At the r2SCAN+DMFT at 600 K with a fixed double counting, paramagnetic level, hexagonal Sc2Mn3Ru (space group P63/mmc) (double counting: fixed, bands: r2scan, kelvin: 600) shows a PM-state E_gap (DMFT) of 0.0 eV and a largest instantaneous local magnetic moment along one axis from DMFT of 2.52 μB.
At the r2SCAN+DMFT at 600 K with a fixed double counting, paramagnetic level, cubic NiPd6In (space group Fm-3m) (double counting: fixed, bands: r2scan, kelvin: 600) shows a PM-state E_gap (DMFT) of 0.0 eV, a largest PM-state long-lived site magnetic moment along one axis calculated with DMFT of 0.72 μB and a largest instantaneous local magnetic moment along one axis from DMFT of 1.04 μB.
According to r2SCAN+DMFT at 600 K with a fixed double counting, paramagnetic, hexagonal ZrMn6GaSn5 (space group P-6m2) has a PM-state E_gap (DMFT) of 0.0 eV, a largest instantaneous local magnetic moment along one axis from DMFT of 3.14 μB and a long-lived local magnetic moment (DMFT) of 2.73 μB.
At the r2SCAN+DMFT at 600 K with a fixed double counting, paramagnetic level, rhombohedral TaMn2Fe6 (space group R-3) shows a PM-state E_gap (DMFT) of 0.0 eV, a largest instantaneous local magnetic moment along one axis from DMFT of 2.78 μB and a largest PM-state long-lived site magnetic moment along one axis calculated with DMFT of 2.07 μB.